First-principles data

| Crystal | Space group | Functional | Reflectivity at 450 nm [%] | Reflectivity at 550 nm [%] | Reflectivity at 633 nm [%] | Reflectivity at 650 nm [%] |
|---|---|---|---|---|---|---|
| Y8CP3S4 | R-3m | r2SCAN | 25 | 24 | 16 | 14 |
| La₂YTe₄ | I4̄2d, tetragonal | r2SCAN+rVV10 | 37 | 36 | 30 | 29 |
| Ta₂AlB | P6₃/mmc, hexagonal | r2SCAN | 39 | 44 | 46 | 47 |
| Au₅GaSb | P4/mmm, tetragonal | r2SCAN | 65 | 73 | 76 | 77 |
| Rh₄B₃ | R3̄m, rhombohedral | r2SCAN | 45 | 49 | 52 | 53 |
| AcAg₂Zn₃ | P6/mmm, hexagonal | r2SCAN | 64 | 59 | 60 | 61 |
| La₃Co₂B₂N₃ | I4/mmm, tetragonal | r2SCAN | 36 | 41 | 42 | 42 |
| Ti₄Ni₃Pd | R3̄m, rhombohedral | r2SCAN | 50 | 42 | 40 | 42 |
| LaNiAs | P63/mmc | r2SCAN | 40 | 45 | 47 | 46 |
| Zr₄Ag₃ | I4/mmm, tetragonal | r2SCAN | 61 | 57 | 56 | 56 |
| NbNi₄Au | F4̄3m, cubic | r2SCAN | 58 | 57 | 60 | 62 |
| Hf3Ni4Ge4 | Immm | r2SCAN | 47 | 48 | 49 | 49 |
| TaVGe₄ | C2/m, monoclinic | r2SCAN | 54 | 54 | 52 | 53 |
| rock-salt CeAs | - | r2SCAN+rVV10 | 37 | 37 | 37 | 36 |
| BaSrFe₂O₆ | P4/mmm, tetragonal | r2SCAN+U | 36 | 27 | 25 | 25 |
| Y₂Co₃Si | P6₃/mmc, hexagonal | r2SCAN | 54 | 57 | 59 | 59 |
| YCu4Al8 | I4/mmm | r2SCAN | 67 | 65 | 63 | 63 |
| CsGaSnTe₃ | Cmcm, orthorhombic | r2SCAN+rVV10 | 35 | 31 | 34 | 34 |
| ZnIn₂Ga₉ | P4/mmm, tetragonal | r2SCAN | 87 | 86 | 86 | 86 |
| Nb5B6 | Cmmm | r2SCAN | 47 | 51 | 53 | 54 |
| La₂Mg₆Sn₃ | P6̄2m, hexagonal | r2SCAN | 61 | 54 | 64 | 64 |
| LaCu2Zn | P63/mmc | r2SCAN | 50 | 57 | 67 | 69 |
| SrAg₄Bi | F4̄3m, cubic | r2SCAN | 53 | 59 | 61 | 61 |
| Ho₂Ni₁₂P₇ | P6̄, hexagonal | r2SCAN | 40 | 46 | 49 | 49 |
| MgPd₁₄Bi | P4/mmm, tetragonal | r2SCAN | 60 | 64 | 67 | 68 |
| Ca3Cu2Zn4 | C2/m | r2SCAN | 69 | 71 | 71 | 72 |
| LiSnS₂ | R3̄m, rhombohedral | r2SCAN | 29 | 27 | 22 | 20 |
| AuSbAs₂ | R3m, rhombohedral | r2SCAN | 87 | 87 | 88 | 88 |
| Y₂RuIr₃P₄ | P4̄m2, tetragonal | r2SCAN | 43 | 41 | 44 | 45 |
| Zr₂Se₂S | C2/c, monoclinic | r2SCAN | 30 | 27 | 33 | 35 |
| Zr₂CN | C2/c, monoclinic | r2SCAN | 21 | 19 | 39 | 45 |
| Zr₆Os₇Ga₁₆ | Fm3̄m, cubic | r2SCAN | 41 | 56 | 59 | 59 |